First-principles data

According to DFT-r2SCAN, AsK2Mg2P (P4mm) has a unit cell volume (6 atoms) of 154.7 Å³ and a volume per atom of 25.79 Å³.
At the DFT-PBE level, Ga2AlAs3 (I-4m2) shows a unit cell volume of 286.3 Å³ and a number of formula units Z of 2.
At the DFT-r2SCAN level, Al2Cd4Y3 (C2/m) shows a unit cell volume (18 atoms) of 419.8 Å³.
According to rev-vdW-DF2, Ge2Ga2Se5 (P-3m1) has a unit cell volume (9 atoms) of 200.2 Å³.
At the vdW-DF-cx level, Ba2LuO6Ta (Fm-3m) shows a unit cell volume of 585.4 Å³ and a number of atoms in the cell of 40.
At the DFT-r2SCAN level, Ca3Ge4Pd4 (I-43m) shows a unit cell volume of 455.4 Å³, a number of atoms in the cell of 22 and a volume per atom of 20.70 Å³.
According to Stillinger-Weber (force field), zinc-blende SeZn has a unit cell volume of 182.2 Å³ and a number of formula units Z of 4.
At the DFT-r2SCAN level, AlTaV (Imma) shows a unit cell volume (12 atoms) of 185.2 Å³.
At the PET-OMAD-S (machine-learned potential) level, NaSb2 (Fd-3m) shows a unit cell volume of 700.7 Å³ and a number of formula units Z of 8.
At the DFT-PBE level, Ag2PdBr4 (P4/mmm) shows a unit cell volume (Z = 1) of 194.2 Å³ and a volume per atom of 27.74 Å³.
At the DFT-PBEsol level, NiPt5Si6 (C2/m) shows a unit cell volume of 347.8 Å³ and a number of atoms in the cell of 24.
At the DFT-r2SCAN level, AgBaScTe3 (Pnma) shows a unit cell volume of 756.5 Å³ and a number of atoms in the cell of 24.
According to DFT-r2SCAN, Au2EuP2Sr (Imm2) has a unit cell volume (Z = 4) of 541.2 Å³.
According to MACE-MPA-0 (machine-learned potential), PTa (I4_1md) has a unit cell volume of 124.0 Å³ and a number of formula units Z of 4.
According to r2SCAN+rVV10, CsCuI2Cl6 (P-1) has a unit cell volume (10 atoms) of 306.5 Å³.
According to DFT-r2SCAN, Al2Gd6S14Si (P3) has a unit cell volume (Z = 1) of 491.5 Å³ and a volume per atom of 21.37 Å³.
At the PET-OMAD-S (machine-learned potential) level, In3P2N (Cmc21) shows a unit cell volume of 517.1 Å³, a number of atoms in the cell of 24 and a volume per atom of 21.55 Å³.
At the PET-MAD-S 1.6 (machine-learned potential) level, fluorite-type NiSi2 shows a unit cell volume of 154.8 Å³ and a number of atoms in the cell of 12.
At the PBE+D4 level, rock-salt ZnO (Fm-3m) shows a unit cell volume of 79.81 Å³ and a number of atoms in the cell of 8.
At the DFT-r2SCAN level, Ag2La8Pd (C2/m) shows a unit cell volume of 687.5 Å³ and a number of formula units Z of 2.
At the DFT-r2SCAN level, Li4Pd (I4/m) shows a unit cell volume of 153.9 Å³, a number of atoms in the cell of 10 and a volume per atom of 15.39 Å³.
At the DFT-PBEsol level, hexagonal Cl3La shows a unit cell volume of 206.0 Å³ and a number of formula units Z of 2.
At the DFT-r2SCAN level, CdLi2Si (Fm-3m) shows a unit cell volume of 252.3 Å³ and a number of formula units Z of 4.
At the DFT-PBEsol level, MgO4Zn3 (Cm) shows a unit cell volume of 189.7 Å³ and a number of formula units Z of 2.
At the DFT-r2SCAN level, CoSi3Sr (I4mm) shows a unit cell volume (Z = 2) of 167.8 Å³.
At the DFT-r2SCAN level, CsLaO4Ti (Pnma) shows a unit cell volume (28 atoms) of 470.1 Å³ and a volume per atom of 16.79 Å³.
At the rigid-ion Morse (force field) level, cubic perovskite BaO3Zr shows a unit cell volume (Z = 1) of 73.89 Å³.
At the DFT-r2SCAN level, La3O6Sc (R-3) shows a unit cell volume (hexagonal axes, Z = 6) of 991.2 Å³ and a volume per atom of 16.52 Å³.
At the DFT-r2SCAN level, HfScZr4 (Immm) shows a unit cell volume (12 atoms) of 272.6 Å³.
At the r2SCAN+rVV10 level, ScZr3 (P63/mmc) shows a unit cell volume (Z = 2) of 186.6 Å³.
At the DFT-PBEsol level, Ga2Mn2Y (P4/nmm) shows a unit cell volume of 172.0 Å³ and a number of atoms in the cell of 10.
At the DFT (LDA) level, Ca2HfO6Sn (C2/m) shows a unit cell volume (Z = 2) of 245.0 Å³.